First-principles data

ScInAlGaO<sub>6</sub> [R3] by PBEsol -> cell volume V (hexagonal axes, 30 atoms) 313.1 Å³
TaAlB<sub>4</sub> [P6/mmm] by MS-PBEl -> cell volume (Z = 1) 53.55 Å³
CsSrTlCl<sub>6</sub> [P312] by PBEsol -> unit cell volume 332.6 Å³, number of formula units Z 1
SrOs<sub>2</sub>O<sub>6</sub> [P-31m] by optB86b-vdW -> cell volume V 125.7 Å³, number of atoms in the cell 9
ordered Ca<sub>0.5</sub>Sr<sub>0.5</sub>TiO<sub>3</sub> [Pmm2] by rigid-ion Morse (force field) (remark: doubtful) -> unit cell volume (10 atoms) 117.3 Å³, volume per atom 11.73 Å³
GeSc2Se2Te2 [R-3m] by r2SCAN -> volume of the conventional unit cell (hexagonal axes, Z = 3) 630.5 Å³
NiRhH<sub>2</sub> [R-3m] by PBEsol -> unit-cell volume (hexagonal axes) 85.32 Å³, number of formula units Z 3
In4BiSb3 [P-43m] by r2SCAN -> volume of the unit cell (Z = 1) 288.5 Å³, volume per atom 36.06 Å³
zirconium nitride fluoride [R-3m] by r2SCAN+rVV10 -> cell volume (hexagonal axes, Z = 6) 233.6 Å³
yttrium hexaboride [Pm-3m] by PBE -> cell volume 68.80 Å³, number of atoms in the cell 7
ordered Zn<sub>0.8</sub>Cd<sub>0.2</sub>S<sub>0.8</sub>Te<sub>0.2</sub> [I4/m] by PBEsol -> unit cell volume (20 atoms) 362.9 Å³, volume per atom 18.14 Å³
FeIrPd2 [I4/mmm] by r2SCAN -> unit cell volume 114.0 Å³, number of atoms in the cell 8
zincblende gallium nitride [F-43m] by PET-OMat-S+D3(BJ) (machine-learned potential) -> volume of the conventional unit cell 92.09 Å³, number of atoms in the cell 8, volume per atom 11.51 Å³
TiSe [P-6m2] by PET-OMat-S (machine-learned potential) -> cell volume V (2 atoms) 34.55 Å³
K<sub>4</sub>NbO<sub>4</sub> [P-42<sub>1</sub>c] by r2SCAN -> unit cell volume 446.8 Å³, number of formula units Z 2, volume per atom 24.82 Å³
LiBaP [P-6m2] by r2SCAN -> volume of the conventional unit cell 76.29 Å³, number of formula units Z 1
BC8 carbon by r2SCAN -> cell volume V 89.46 Å³, number of atoms in the cell 16, volume per atom 5.591 Å³
CsGeICl<sub>2</sub> [Cm] by r2SCAN+rVV10 -> unit cell volume 354.6 Å³, number of atoms in the cell 10
Cu<sub>2</sub>Au<sub>3</sub>Zn<sub>4</sub> [Immm] by r2SCAN -> unit cell volume (Z = 2) 268.6 Å³, volume per atom 14.92 Å³
La<sub>4</sub>Ni<sub>2</sub>Ru [I-42d] by r2SCAN -> unit-cell volume (Z = 4) 705.6 Å³, volume per atom 25.20 Å³
Li<sub>4</sub>MnFe<sub>3</sub>(BO<sub>3</sub>)<sub>4</sub> [P1] by r2SCAN+U -> conventional cell volume (Z = 1) 235.2 Å³
Ag<sub>2</sub>Zn<sub>8</sub>Ga [C2/m] by PBEsol -> unit cell volume 327.9 Å³, number of formula units Z 2, volume per atom 14.90 Å³
Cu2AuIn [P4/mmm] by r2SCAN -> unit cell volume 61.30 Å³, number of formula units Z 1
ZnIn<sub>2</sub>VO<sub>6</sub> [P1] by r2SCAN+U -> unit-cell volume 115.0 Å³, number of atoms in the cell 10
KNaSe [Pnma] by r2SCAN+rVV10 -> unit-cell volume 328.6 Å³, number of formula units Z 4
Sc2TaNbAg4 [Pmm2] by PET-OMat-S (machine-learned potential) -> unit-cell volume (8 atoms) 148.7 Å³
Ti<sub>2</sub>CuIn [P4/mmm] by r2SCAN+rVV10 -> volume of the conventional unit cell (Z = 1) 66.20 Å³, volume per atom 16.55 Å³
Li<sub>3</sub>Sr<sub>3</sub>Ni<sub>4</sub>N<sub>4</sub> [Immm] by r2SCAN -> unit cell volume (Z = 2) 467.9 Å³
NbTe<sub>3</sub> [Cmcm] by r2SCAN+D4 -> unit cell volume 432.8 Å³, number of atoms in the cell 16, volume per atom 27.05 Å³
orthorhombic lithium indium diselenide by r2SCAN -> unit cell volume 422.7 Å³, number of formula units Z 4
bismuthinite (bismuth sulfide) by r2SCAN+D3(BJ) -> unit cell volume 500.5 Å³, number of formula units Z 4, volume per atom 25.03 Å³
In<sub>6</sub>WO<sub>12</sub> [R-3] by PBEsol -> conventional cell volume (hexagonal axes, 57 atoms) 704.6 Å³, volume per atom 12.36 Å³